Computed values

DFT-PBEsol run on Heusler Ni2ZrIn (Fm-3m) finished: mean linear thermal expansion at 300 K in the full quasi-harmonic approximation by PBEsol = 13.1 10⁻⁶/K, share of the other modes' expansion at 300 K that stiffening modes cancel, by PBEsol = 0.0 %
DFT-PBEsol run on Li3Sb (Fm-3m), +1.8% shear strain between [001] and [110] finished: lowest optical phonon at the zone centre (negative if imaginary) = 171.2 cm⁻¹